Ca2IrCu3Ge4 (P-4m2)
functional: r2SCAN meta-GGA
states at Fermi level with spin-orbit coupling: 0.36 per eV per atom

SnSe (R3m)
functional: r2SCAN+rVV10
states at Fermi level with spin-orbit coupling: 0.00 per eV per atom

Mg2Ag5Sn2 (Amm2)
functional: r2SCAN meta-GGA
states at Fermi level with spin-orbit coupling: 0.32 per eV per atom

BaSn (I41/amd)
functional: r2SCAN meta-GGA
states at Fermi level with spin-orbit coupling: 0.23 per eV per atom

Ba2SrBi2 (P4/mbm)
functional: r2SCAN+rVV10
states at Fermi level with spin-orbit coupling: 0.17 per eV per atom

Mg2Pt9Cu (P4/mmm)
functional: r2SCAN meta-GGA
states at Fermi level with spin-orbit coupling: 0.83 per eV per atom
cohesive energy with spin-orbit coupling: 4.91 eV/atom

SrSb (P-62m)
functional: r2SCAN+rVV10
states at Fermi level with spin-orbit coupling: 0.05 per eV per atom

SrCo2SbN (Cmcm)
functional: r2SCAN meta-GGA
states at Fermi level with spin-orbit coupling: 0.27 per eV per atom

Ca2Pt5Au5 (Pmmm)
functional: r2SCAN meta-GGA
states at Fermi level with spin-orbit coupling: 0.42 per eV per atom

AcCoSn2 (Cmcm)
functional: r2SCAN meta-GGA
states at Fermi level with spin-orbit coupling: 0.31 per eV per atom

Ta2Nb3B6 (Cmmm)
functional: r2SCAN meta-GGA
states at Fermi level with spin-orbit coupling: 0.26 per eV per atom
cohesive energy with spin-orbit coupling: 7.33 eV/atom

NbNiPt6 (Fmmm)
functional: r2SCAN meta-GGA
states at Fermi level with spin-orbit coupling: 0.73 per eV per atom
cohesive energy with spin-orbit coupling: 5.58 eV/atom

Os3Sn7 (Im-3m)
functional: r2SCAN meta-GGA
states at Fermi level with spin-orbit coupling: 0.49 per eV per atom

PdAg4Au5 (P4/mmm)
functional: r2SCAN meta-GGA
states at Fermi level with spin-orbit coupling: 0.31 per eV per atom

Ba2Au5Zn5 (Pmmm)
functional: r2SCAN meta-GGA
states at Fermi level with spin-orbit coupling: 0.40 per eV per atom

KTl3Mn2Cl9 (P-3m1)
functional: r2SCAN+U+rVV10
states at Fermi level with spin-orbit coupling: 0.15 per eV per atom

Ca2Au2Bi (P4/mbm)
functional: r2SCAN+rVV10
states at Fermi level with spin-orbit coupling: 0.36 per eV per atom

RhPdZnSn (F-43m)
functional: r2SCAN meta-GGA
states at Fermi level with spin-orbit coupling: 0.51 per eV per atom

La3IrPd2 (Cmmm)
functional: r2SCAN meta-GGA
states at Fermi level with spin-orbit coupling: 0.55 per eV per atom

BaLa2Pt9 (R-3m)
functional: r2SCAN meta-GGA
states at Fermi level with spin-orbit coupling: 0.70 per eV per atom

HfZrS3 (C2/m)
functional: r2SCAN meta-GGA
states at Fermi level with spin-orbit coupling: 0.44 per eV per atom
cohesive energy with spin-orbit coupling: 5.90 eV/atom

PdSn5As4 (I4/mmm)
functional: r2SCAN meta-GGA
states at Fermi level with spin-orbit coupling: 0.42 per eV per atom

Sr2Pt3AuAl4 (P-4m2)
functional: r2SCAN meta-GGA
states at Fermi level with spin-orbit coupling: 0.49 per eV per atom

NiIr4ZnGa2 (P4/mmm)
functional: r2SCAN meta-GGA
states at Fermi level with spin-orbit coupling: 0.40 per eV per atom